Computed values

DFT (r2SCAN) run on Sc6InS4 (space group Cmcm, #63) finished: interband ε2 (3 eV) = 6.5, interband ε2 (5 eV) = 5.8
DFT (r2SCAN) run on Ti3C2 (space group Fddd) finished: interband ε2 (3 eV) = 13, interband ε2 (5 eV) = 9.3
DFT (r2SCAN) run on Sc4GaS2 (space group Cmcm) finished: interband ε2 (0.5 eV) = 53, interband ε2 (0.75 eV) = 34, interband ε2 (1 eV) = 23, interband ε2 (1.25 eV) = 14, interband ε2 (1.5 eV) = 14, interband ε2 (2 eV) = 16
DFT (r2SCAN) run on Sr2MgIr3Ga4 (space group P-4m2, #115) finished: interband ε2 (3 eV) = 9.5, interband ε2 (5 eV) = 4.7